Computed values

Compound, Space group, Functional, Remark, Result
Cs2PaI6, Fm-3m, r²SCAN+rVV10, -, E_above_hull 0.0 meV/atom; cohesive energy (E_coh) 3.42 eV per atom; density ρ 5.00 g/cm^3; heat of formation with spin-orbit effects included -1.502 eV per atom
RbCuWS4, "P21/m, No. 11", r²SCAN+rVV10, -, E_above_hull 31 meV/atom; cohesive energy (E_coh) 4.50 eV per atom; density ρ 4.31 g/cm^3; heat of formation with spin-orbit effects included -0.825 eV per atom
Zn4As2Se, "Cmcm, No. 63", r²SCAN, -, E_above_hull 99 meV/atom; cohesive energy (E_coh) 2.32 eV per atom; density ρ 5.49 g/cm^3
CoSc2RhTe2, "Pm, No. 6", r²SCAN, -, E_above_hull 107 meV/atom; cohesive energy (E_coh) 4.77 eV per atom; density ρ 7.22 g/cm^3; heat of formation with spin-orbit effects included -0.966 eV per atom
RbGdTe2, "R-3m, No. 166", r²SCAN+rVV10, -, E_above_hull 0.0 meV/atom; cohesive energy (E_coh) 4.17 eV per atom; density ρ 5.53 g/cm^3; heat of formation with spin-orbit effects included -1.627 eV per atom
NaTlTeF6, "P-31c, No. 163", r²SCAN, -, E_above_hull 94 meV/atom; cohesive energy (E_coh) 3.48 eV per atom; density ρ 4.44 g/cm^3; heat of formation with spin-orbit effects included -2.258 eV per atom
SrAg2F8, I422, r²SCAN, -, E_above_hull 0.0 meV/atom; cohesive energy (E_coh) 3.37 eV per atom; density ρ 4.31 g/cm^3
PtP2O6F2, "P-3, No. 147", r²SCAN+rVV10, -, E_above_hull 0.0 meV/atom; cohesive energy (E_coh) 4.92 eV per atom; density ρ 4.80 g/cm^3; heat of formation with spin-orbit effects included -2.010 eV per atom
K3LuIr2O9, "P63/mmc, No. 194", r²SCAN, -, E_above_hull 0.0 meV/atom; cohesive energy (E_coh) 4.82 eV per atom; density ρ 6.36 g/cm^3; heat of formation with spin-orbit effects included -1.714 eV per atom
SmFeGe2O7, "P21/c, No. 14", r²SCAN+U, 4f levels left out, E_above_hull 3 meV/atom; density ρ 5.64 g/cm^3; net moment of the non-4f electrons 0.00 μB per formula unit
Ba2Cd(OH)6, P21/c, r²SCAN, -, E_above_hull 0.0 meV/atom; cohesive energy (E_coh) 4.11 eV per atom; density ρ 4.75 g/cm^3
Rb2WBr2F4, "I4/mmm, No. 139", r²SCAN+U+rVV10, -, E_above_hull 14 meV/atom; density ρ 4.78 g/cm^3
CsCaH2F, "P4/mmm, No. 123", r²SCAN, -, E_above_hull 6 meV/atom; cohesive energy (E_coh) 3.25 eV per atom; density ρ 3.39 g/cm^3
BiMg2O2(AsO4), "Cmcm, No. 63", r²SCAN, -, E_above_hull 12 meV/atom; cohesive energy (E_coh) 4.64 eV per atom; density ρ 5.44 g/cm^3; heat of formation with spin-orbit effects included -2.036 eV per atom
Y2AmF8, "C2/m, No. 12", r²SCAN, -, E_above_hull 13 meV/atom; cohesive energy (E_coh) 5.88 eV per atom; density ρ 6.44 g/cm^3; heat of formation with spin-orbit effects included -4.254 eV per atom
CsCoRhS3, "P21/m, No. 11", r²SCAN, -, E_above_hull 18 meV/atom; cohesive energy (E_coh) 4.07 eV per atom; density ρ 4.74 g/cm^3
Na3Cu(AsO4)(CO3), "P21/m, No. 11", r²SCAN+U, -, E_above_hull 0.0 meV/atom; density ρ 3.52 g/cm^3
(H3O)2GeF6·2H2O, "P21/c, No. 14", r²SCAN+rVV10, -, E_above_hull 0.0 meV/atom; cohesive energy (E_coh) 3.73 eV per atom; density ρ 2.33 g/cm^3
C16H26B2N2O8, "P1, No. 1", r²SCAN+rVV10, -, E_above_hull 142 meV/atom; cohesive energy (E_coh) 4.76 eV per atom; density ρ 1.47 g/cm^3
C8H5CoKO5, "C2/c, No. 15", r²SCAN+rVV10, -, E_above_hull 154 meV/atom; cohesive energy (E_coh) 5.34 eV per atom; density ρ 2.16 g/cm^3
PbCd6O8, "Fm-3m, No. 225", r²SCAN, -, E_above_hull 27 meV/atom; cohesive energy (E_coh) 3.32 eV per atom; density ρ 8.02 g/cm^3; heat of formation with spin-orbit effects included -1.173 eV per atom
K4Fe2O5, "P21/c, No. 14", r²SCAN+U, -, E_above_hull 0.0 meV/atom; density ρ 3.14 g/cm^3
MgMnO(AsO4), "P212121, No. 19", r²SCAN+U, -, E_above_hull 79 meV/atom; density ρ 3.81 g/cm^3
Li2BeGeSe4, "I-4, No. 82", r²SCAN, -, E_above_hull 0.0 meV/atom; cohesive energy (E_coh) 3.55 eV per atom; density ρ 3.95 g/cm^3